Calculated properties

tetragonal Sc5SnSe4 in #87 by r2SCAN meta-GGA => elastic constant (C11) 169 GPa, elastic constant (C12) 44.6 GPa, elastic constant (C13) 26.6 GPa, elastic constant (C33) 189 GPa, elastic constant (C44) 32.2 GPa, elastic constant (C66) 49.1 GPa
trigonal Zn8Se3Te5 in #156 by r2SCAN meta-GGA => lowest optical phonon at the zone centre (negative if imaginary) 22.23 cm⁻¹, mean lattice thermal conductivity at 300 K 9.006 W/(m K), lattice thermal conductivity across the c axis at 300 K 9.724 W/(m K), lattice thermal conductivity along the c axis at 300 K 7.569 W/(m K), mean lattice thermal conductivity at 300 K with a single isotope of each element 9.357 W/(m K)
tetragonal CaMg4Si3 in #123 by r2SCAN meta-GGA => states at the Fermi level per eV per atom of its element (Ca 3d) 0.14, states at the Fermi level per eV per atom of its element (Si 3p) 0.28
cubic InZrCu4 in #216 by PET-OMat-S (machine-learned potential) => longitudinal speed of sound in a polycrystal 4.386 km/s, transverse speed of sound in a polycrystal 1.956 km/s, elastic Debye temperature 266.9 K
orthorhombic Y2Co2Cu in #71, lattice parameters set to Y2Ir2Cu values by r2SCAN meta-GGA => net magnetic moment 0.38 μB/atom
tetragonal AuI in #138 by r2SCAN+rVV10 => calculated band gap 1.59 eV
In6Al7 in R-3m by r2SCAN meta-GGA => states at the Fermi level per eV per atom of its element (In 5s) 0.13, states at the Fermi level per eV per atom of its element (In 5p) 0.26, states at the Fermi level per eV per atom of its element (Al 3p) 0.24
C8H16LiNO in P-1 by r2SCAN+rVV10 => electron density of states mass 4.5 m_e, effective density of conduction states at 300 K 2.4e+20 per cm³, distance to the next conduction band 0.07 eV, hole mass 5.6 m_e, hole density of states mass 5.8 m_e, effective density of valence states at 300 K 3.5e+20 per cm³